{"formula": "Al7 B1 N8", "sg": "Cm", "case": "As_i defect, Δμ at the growth limit of lowest defect ΔH_f", "xc": "r2SCAN with HSE06 band edges", "formation energy with the Fermi level at midgap [eV]": 5.91}
{"formula": "beta-Ga2O3", "sg": "C2/m", "case": "interstitial F, in the growth that favours it most", "xc": "r2SCAN with HSE06 band edges", "formation energy with the Fermi level at midgap [eV]": 2.88}
{"formula": "Zn2Sn2As3P", "sg": "C2", "case": "Li on Zn's site, in the growth that favours it most", "xc": "r2SCAN+rVV10 with HSE06 band edges", "formation energy with the Fermi level at midgap [eV]": 0.41}
{"formula": "trisodium bismuthide (Na3Bi)", "sg": "P-3c1", "case": "v_Na defect, 12g (0.02, 0.35, 0.42), in the defect's most favourable growth limit", "xc": "r2SCAN+rVV10 with HSE06 band edges", "formation energy with the Fermi level at midgap [eV]": 0.90}
{"formula": "As1 In1 Te1 Zn1", "sg": "R3m", "case": "v_Zn defect, Δμ at the growth limit of lowest defect ΔH_f", "xc": "r2SCAN+rVV10 with HSE06 band edges", "formation energy with the Fermi level at midgap [eV]": 1.47}
{"formula": "LaCuSe2", "sg": "P21/c", "case": "Cu vacancy, in the growth that favours it most", "xc": "r2SCAN with HSE06 band edges", "formation energy with the Fermi level at midgap [eV]": -0.20}
{"formula": "Cu2SiSeS2", "sg": "Imm2", "case": "Se on S's site, in the growth that favours it most", "xc": "r2SCAN with HSE06 band edges", "formation energy with the Fermi level at midgap [eV]": 0.12}
{"formula": "Bi2 La4 S9", "sg": "Pnma", "case": "S_i defect, Δμ at the growth limit of lowest defect ΔH_f", "xc": "r2SCAN+rVV10 with HSE06 band edges", "remark": "further charges may be stable", "formation energy with the Fermi level at midgap [eV]": 1.50}
{"formula": "SnGeS3", "sg": "P21/c", "case": "interstitial H, in the growth that favours it most", "xc": "r2SCAN+rVV10 with HSE06 band edges", "formation energy with the Fermi level at midgap [eV]": 1.51}
{"formula": "AgZn2AlTe4", "sg": "I-42m", "case": "Mg on Al's site, in the growth that favours it most", "xc": "r2SCAN+rVV10 with HSE06 band edges", "formation energy with the Fermi level at midgap [eV]": 0.11}
{"formula": "La2MgNiO6", "sg": "R-3", "case": "Cr on Ni's site, in the growth that favours it most", "xc": "r2SCAN with HSE06 band edges", "remark": "Its formation energy is below zero at every Fermi level, so either the crystal takes up this defect in bulk, or a competing phase that would limit it isn't listed", "formation energy with the Fermi level at midgap [eV]": -0.25}
{"formula": "Ag2 Al2 Se1 Te3", "sg": "C2", "case": "Se_Te defect, Wyckoff 4c, x = 0.25, y = 0.73, z = 0.73, in the chemical potential limit that most favors the defect", "xc": "r2SCAN+rVV10 with HSE06 band edges", "formation energy with the Fermi level at midgap [eV]": 0.11}
{"formula": "carlfriesite (CaTe3O8)", "case": "v_O defect, 8f site at (0.1, 0.24, 0.12), most favorable growth conditions for the defect", "xc": "r2SCAN with HSE06 band edges", "remark": "further charges may be stable; From another starting structure this defect rearranged the whole cell, so a lower form exists, its energies are upper limits, and its levels may be wrong", "formation energy with the Fermi level at midgap [eV]": 0.76}
{"formula": "Au3 Nb1 Te4", "sg": "P-43m", "case": "I_Te defect, Δμ at the growth limit of lowest defect ΔH_f", "xc": "r2SCAN+rVV10 with HSE06 band edges", "formation energy with the Fermi level at midgap [eV]": 2.00}
{"formula": "B4 Ca1 S7", "sg": "Pmn2_1", "case": "S_i defect, Δμ at the growth limit of lowest defect ΔH_f", "xc": "r2SCAN with HSE06 band edges", "formation energy with the Fermi level at midgap [eV]": 2.93}
{"formula": "Au1 Ba1 La1 S2 Se1", "sg": "Cmcm", "case": "v_Se defect, Δμ at the growth limit of lowest defect ΔH_f", "xc": "r2SCAN+rVV10 with HSE06 band edges", "remark": "further charges may be stable", "formation energy with the Fermi level at midgap [eV]": 2.11}
{"formula": "RuSe2", "sg": "Pa-3", "case": "S on Se's site, in the growth that favours it most", "xc": "r2SCAN with HSE06 band edges", "formation energy with the Fermi level at midgap [eV]": 0.21}
{"formula": "Sb4(P2Se6)3", "sg": "P21/c", "case": "interstitial H, in the growth that favours it most", "xc": "r2SCAN+rVV10 with HSE06 band edges", "formation energy with the Fermi level at midgap [eV]": 1.14}
{"formula": "LaBiO4", "sg": "C2/c", "case": "interstitial Bi, in equilibrium with the phases into which the crystal would decompose", "xc": "r2SCAN with HSE06 band edges", "remark": "further charges may be stable", "formation energy with the Fermi level at midgap [eV]": 1.71}
{"formula": "C10H14Cu2I2N4Se2", "sg": "P2_1/c", "case": "v_Cu defect, equilibrated with the crystal's decomposition phases", "xc": "r2SCAN+rVV10 with HSE06 band edges", "remark": "further charges may be stable", "formation energy with the Fermi level at midgap [eV]": -0.76}
{"formula": "Al1 Ga1 In1 Sb3", "sg": "Imm2", "case": "Al_Ga defect, Δμ at the growth limit of lowest defect ΔH_f", "xc": "r2SCAN+rVV10 with HSE06 band edges", "formation energy with the Fermi level at midgap [eV]": 0.00}
{"formula": "Ge2 Mg1 O5", "sg": "P-1", "case": "v_Ge defect, 2i site, fractional coordinates 0.31, 0.68, 0.76, growth regime where this defect forms most readily", "xc": "r2SCAN with HSE06 band edges", "remark": "further charges may be stable", "formation energy with the Fermi level at midgap [eV]": 5.84}
{"formula": "Ra2 Se3 Sr1", "sg": "P-3m1", "case": "K_Ra defect, Δμ at the growth limit of lowest defect ΔH_f", "xc": "r2SCAN+rVV10 with HSE06 band edges", "remark": "further charges may be stable", "formation energy with the Fermi level at midgap [eV]": -0.14}
{"formula": "IGZO (ZnInGaO4)", "sg": "R3m", "case": "Si_In defect, Δμ at the growth limit of lowest defect ΔH_f", "xc": "r2SCAN with HSE06 band edges", "remark": "further charges may be stable", "formation energy with the Fermi level at midgap [eV]": 0.55}
{"formula": "Cd1 P4 Si2 Zn1", "sg": "I-4", "case": "O_P defect, Δμ at the growth limit of lowest defect ΔH_f", "xc": "r2SCAN with HSE06 band edges", "formation energy with the Fermi level at midgap [eV]": 2.04}
{"formula": "Mg1 Sb2 Sr2", "sg": "Cmc2_1", "case": "v_Mg defect, Δμ at the growth limit of lowest defect ΔH_f", "xc": "r2SCAN+rVV10 with HSE06 band edges", "formation energy with the Fermi level at midgap [eV]": 1.13}
{"formula": "Cd2 P4 Si1 Sn1", "sg": "I-4", "case": "Al_Si defect, Δμ at the growth limit of lowest defect ΔH_f", "xc": "r2SCAN with HSE06 band edges", "formation energy with the Fermi level at midgap [eV]": 0.20}
{"formula": "zinc-blende GeSi", "sg": "F-43m", "case": "Zr on Si's site, in the growth that favours it most", "xc": "r2SCAN with HSE06 band edges", "formation energy with the Fermi level at midgap [eV]": 3.64}
{"formula": "Ag2 Cd1 Se2 Si1 Te2", "sg": "C2", "case": "In_Cd defect, Δμ at the growth limit of lowest defect ΔH_f", "xc": "r2SCAN+rVV10 with HSE06 band edges", "remark": "further charges may be stable", "formation energy with the Fermi level at midgap [eV]": 0.36}
{"formula": "copper zinc tin selenide (Cu2ZnSnSe4)", "sg": "I-42m", "case": "F_Se defect, Δμ at the growth limit of lowest defect ΔH_f", "xc": "r2SCAN with HSE06 band edges", "remark": "further charges may be stable", "formation energy with the Fermi level at midgap [eV]": 1.32}
{"formula": "CdSiAsP", "sg": "I212121", "case": "Nb on Si's site, in the growth that favours it most", "xc": "r2SCAN with HSE06 band edges", "formation energy with the Fermi level at midgap [eV]": 2.14}
{"formula": "K2AuP", "sg": "Cmcm", "case": "Sr on K's site, in the growth that favours it most", "xc": "r2SCAN+rVV10 with HSE06 band edges", "formation energy with the Fermi level at midgap [eV]": 0.23}